DFT results

Crystal & Space group & Theory & ΔE$_f$ [eV/atom] \\
\hline
Sc$_2$TcAl & Fm$\bar{3}$m, no. 225 & r2SCAN+rVV10 & -0.39 \\
K$_3$TlO$_2$ & Iba2, no. 45 & BEEF-vdW & -0.92 \\
hexagonal B4SrY & #191 & r²SCAN & -0.26 \\
Li$_2$NiN & P4/mmm, no. 123 & r²SCAN & -0.40 \\